Calculated properties

gallium-doped germanium grown at 850 °C with a dopant concentration of 10^20 cm⁻³ by HSE (25% exact exchange in Si, 33% in Ge) -> acceptor level 0.00983 eV
MoS2 with 50% WS2, doped with 10^19.1 cm⁻³ Ti, grown at 900 °C with anion share 0.4 and 10^−3.5 bar of hydrogen, annealed at 425 °C by our DFT code (r2SCAN) (remark: hydrogen from H2 or its compound with the anion, whichever gives it the lower chemical potential) -> acceptor level 0.227 eV, log10 of the solubility per cm³ 18.59, supersaturation 0.207 eV
ZnTe with 10^17.65 lithium dopant atoms per cubic centimetre, synthesized at 680 °C with the anion share set to 1 by HSE (33% exact exchange) -> acceptor level 0.0447 eV
GaP incorporating 40% GaAs and 10^19.24 beryllium atoms per cm³, grown at 1000 °C with anion share 0.65 under a hydrogen pressure of 10^−2 bar and subsequently heat-treated at 500 °C by HSE (33% exact exchange) with charged-cell correction -> acceptor level 0.0317 eV
MoSe2–MoS2 mixed crystal with 5% MoS2 and Ti impurities at a density of 10^20.05 cm⁻³ (growth conditions: 1100 °C, anion share 0.5) by VASP (PBEsol with hybrid band edges) -> acceptor level 0.313 eV, log10 of the solubility per cm³ 19.24
SnSe, doped with 10^18.7 cm⁻³ Na, grown at 425 °C with anion share 1 by HSE (33% exact exchange) -> acceptor level 0.00300 eV
WSe2 with 10^19.6 titanium dopant atoms per cubic centimetre, synthesized at 600 °C with the anion share set to 0 by our DFT code (r2SCAN) -> acceptor level 0.213 eV, log10 of the solubility per cm³ 17.83, supersaturation 0.607 eV
CuGaSe2, doped with 10^18.8 cm⁻³ K, grown at 650 °C with anion share 1 and copper share 0.75 by VASP (PBEsol) -> acceptor level 0.0408 eV, log10 of the solubility per cm³ 12.15, supersaturation 1.22 eV
sodium-doped SnS with a dopant concentration of 10^18 cm⁻³, annealed at 275 °C after growth at 500 °C, an anion share of 1 and a hydrogen partial pressure of 10^−2.5 bar by HSE (33% exact exchange) (remark: hydrogen from H2 or its compound with the anion, whichever gives it the lower chemical potential) -> acceptor level 0.00140 eV